Computed values

[r2SCAN + spin-orbit coupling] Zr2Fe2Co15 (space group R-3m): anisotropy constant K = 1.48 MJ/m³, magnetic anisotropy energy (MAE) = 0.13 meV per magnetic atom, anisotropy field = 2.5 T, magnetic hardness parameter √(K/(μ₀M_s²)) = 0.93, theoretical maximum energy product = 430 kJ/m³, spin-only saturation magnetization μ₀M_s = 1.47 T
[r2SCAN + spin-orbit coupling] tetragonal Ti2FePdPt2Al2 (space group #115): anisotropy constant K = -0.36 MJ/m³, magnetic anisotropy energy (MAE) = -0.26 meV per magnetic atom
[r2SCAN + spin-orbit coupling] monoclinic MnSbS2Br (space group #12): anisotropy constant K = 0.19 MJ/m³, magnetic anisotropy energy (MAE) = 0.13 meV per magnetic atom
[r2SCAN + spin-orbit coupling] rhombohedral MgZr3Co8 (space group #160): anisotropy constant K = 0.11 MJ/m³, magnetic anisotropy energy (MAE) = 0.014 meV per magnetic atom, anisotropy field = 0.45 T, magnetic hardness parameter √(K/(μ₀M_s²)) = 0.60, theoretical maximum energy product = 79 kJ/m³, spin-only saturation magnetization μ₀M_s = 0.63 T
[r2SCAN + spin-orbit coupling] monoclinic SrMnHfN3 (space group #11): anisotropy constant K = 0.40 MJ/m³, magnetic anisotropy energy (MAE) = 0.23 meV per magnetic atom
[r2SCAN + spin-orbit coupling] triclinic BaCoRhO6 (space group #1): anisotropy constant K = 2.13 MJ/m³, magnetic anisotropy energy (MAE) = 0.84 meV per magnetic atom
[r2SCAN + spin-orbit coupling] monoclinic Mn2Pd3Al (space group #10): anisotropy constant K = 0.50 MJ/m³, magnetic anisotropy energy (MAE) = 0.14 meV per magnetic atom
[r2SCAN + spin-orbit coupling] tetragonal Mo3CrRh4 (space group #139): anisotropy constant K = -0.49 MJ/m³, magnetic anisotropy energy (MAE) = -0.35 meV per magnetic atom
[r2SCAN + spin-orbit coupling] cubic Cd3MnSe4 (space group #215): anisotropy constant K = -0.021 MJ/m³, magnetic anisotropy energy (MAE) = -0.029 meV per magnetic atom
[r2SCAN + spin-orbit coupling] orthorhombic Cr4AlB6 (space group #65): anisotropy constant K = 0.28 MJ/m³, magnetic anisotropy energy (MAE) = 0.081 meV per magnetic atom, anisotropy field = 2.0 T, magnetic hardness parameter √(K/(μ₀M_s²)) = 1.73, theoretical maximum energy product = 23 kJ/m³, spin-only saturation magnetization μ₀M_s = 0.34 T
[r2SCAN + spin-orbit coupling] tetragonal TiCoPd2 (space group #123): anisotropy constant K = 0.47 MJ/m³, magnetic anisotropy energy (MAE) = 0.16 meV per magnetic atom, spin-only saturation magnetization μ₀M_s = 0.17 T
[r2SCAN + spin-orbit coupling] hexagonal MnPt5 (space group #189): anisotropy constant K = -3.53 MJ/m³, magnetic anisotropy energy (MAE) = -2.0 meV per magnetic atom
[r2SCAN + spin-orbit coupling] tetragonal Mg3MnO4 (space group #139): anisotropy constant K = 0.047 MJ/m³, magnetic anisotropy energy (MAE) = 0.023 meV per magnetic atom
[r2SCAN + spin-orbit coupling] monoclinic Pd8Pt2Ag (space group #12): anisotropy constant K = 2.16 MJ/m³, anisotropy field = 25 T, magnetic hardness parameter √(K/(μ₀M_s²)) = 7.49, theoretical maximum energy product = 10 kJ/m³, spin-only saturation magnetization μ₀M_s = 0.22 T
[r2SCAN + spin-orbit coupling] tetragonal Fe2RhIr (space group #123): anisotropy constant K = 5.77 MJ/m³, magnetic anisotropy energy (MAE) = 0.96 meV per magnetic atom
[r2SCAN + spin-orbit coupling] monoclinic V2FeNi6 (space group #12): anisotropy constant K = 0.13 MJ/m³, magnetic anisotropy energy (MAE) = 0.026 meV per magnetic atom, anisotropy field = 1.3 T, magnetic hardness parameter √(K/(μ₀M_s²)) = 1.66, theoretical maximum energy product = 12 kJ/m³, spin-only saturation magnetization μ₀M_s = 0.24 T
[r2SCAN + spin-orbit coupling] tetragonal Co2NiPtN (space group #123): anisotropy constant K = -1.17 MJ/m³, magnetic anisotropy energy (MAE) = -0.13 meV per magnetic atom, spin-only saturation magnetization μ₀M_s = 0.97 T
[r2SCAN + spin-orbit coupling] rhombohedral Cu2CoSn3S8 (space group #166): anisotropy constant K = 0.024 MJ/m³, magnetic anisotropy energy (MAE) = 0.040 meV per magnetic atom
[r2SCAN + spin-orbit coupling] trigonal K3LiCr2Cl9 (space group #164): anisotropy constant K = 0.13 MJ/m³, magnetic anisotropy energy (MAE) = 0.15 meV per magnetic atom, anisotropy field = 1.5 T, magnetic hardness parameter √(K/(μ₀M_s²)) = 1.78, theoretical maximum energy product = 10 kJ/m³, spin-only saturation magnetization μ₀M_s = 0.23 T
[r2SCAN + spin-orbit coupling] monoclinic Na2Ni2TiS4 (space group #12): anisotropy constant K = 0.16 MJ/m³, magnetic anisotropy energy (MAE) = 0.074 meV per magnetic atom, spin-only saturation magnetization μ₀M_s = 0.12 T
[r2SCAN + spin-orbit coupling] hexagonal MnZn3 (space group #194): anisotropy constant K = -0.055 MJ/m³, magnetic anisotropy energy (MAE) = -0.019 meV per magnetic atom, spin-only saturation magnetization μ₀M_s = 0.73 T
[r2SCAN + spin-orbit coupling] TlMnSnCl5 (space group C2/c): anisotropy constant K = 0.027 MJ/m³, magnetic anisotropy energy (MAE) = 0.041 meV per magnetic atom
[r2SCAN + spin-orbit coupling] orthorhombic LaFe2SiC (space group #63): anisotropy constant K = 2.12 MJ/m³, magnetic anisotropy energy (MAE) = 0.50 meV per magnetic atom
[r2SCAN + spin-orbit coupling] orthorhombic CoRh4Pt5 (space group #47): anisotropy constant K = 2.05 MJ/m³, magnetic anisotropy energy (MAE) = 1.8 meV per magnetic atom
[r2SCAN + spin-orbit coupling] tetragonal Cr2Ni9Zn (space group #123): anisotropy constant K = 0.35 MJ/m³, magnetic anisotropy energy (MAE) = 0.096 meV per magnetic atom, anisotropy field = 3.7 T, magnetic hardness parameter √(K/(μ₀M_s²)) = 2.80, theoretical maximum energy product = 11 kJ/m³, spin-only saturation magnetization μ₀M_s = 0.24 T
[r2SCAN + spin-orbit coupling] triclinic C10H14B2Cl4MnN2O4 (space group #2): anisotropy constant K = 0.0058 MJ/m³, magnetic anisotropy energy (MAE) = 0.014 meV per magnetic atom
[r2SCAN + spin-orbit coupling] orthorhombic MnFeP2 (space group #26): anisotropy constant K = 0.71 MJ/m³, magnetic anisotropy energy (MAE) = 0.10 meV per magnetic atom
[r2SCAN + spin-orbit coupling] tetragonal CrGa2 (space group #123): anisotropy constant K = -0.36 MJ/m³, magnetic anisotropy energy (MAE) = -0.12 meV per magnetic atom
[r2SCAN + spin-orbit coupling] WCrP2 (space group Pmc21): anisotropy constant K = 1.24 MJ/m³, magnetic anisotropy energy (MAE) = 0.42 meV per magnetic atom
[r2SCAN + spin-orbit coupling] gamagarite (Ba2FeV2O8(OH)): anisotropy constant K = 0.044 MJ/m³, magnetic anisotropy energy (MAE) = 0.057 meV per magnetic atom
[r2SCAN + spin-orbit coupling] rhombohedral V3Mn (space group #166): anisotropy constant K = 0.65 MJ/m³, magnetic anisotropy energy (MAE) = 0.070 meV per magnetic atom
[r2SCAN + spin-orbit coupling] Mn2CoB2 (space group Cmmm): anisotropy constant K = 1.13 MJ/m³, magnetic anisotropy energy (MAE) = 0.11 meV per magnetic atom, anisotropy field = 1.6 T, magnetic hardness parameter √(K/(μ₀M_s²)) = 0.68, theoretical maximum energy product = 617 kJ/m³, spin-only saturation magnetization μ₀M_s = 1.76 T